Calculated properties

orthorhombic Mg₃HfNi₈Ga₄ [Pmmm] | r²SCAN, quasi-harmonic to first order | average linear CTE at room temperature (r2SCAN) 14.9 10⁻⁶/K | r2SCAN average linear TEC in the range 300–1000 K 15.7 10⁻⁶/K | thermodynamic Gruneisen parameter γth at room temperature from the r2SCAN meta-GGA 2.06 | constant-volume thermal pressure coefficient at room temperature from the r2SCAN functional 6.25 MPa/K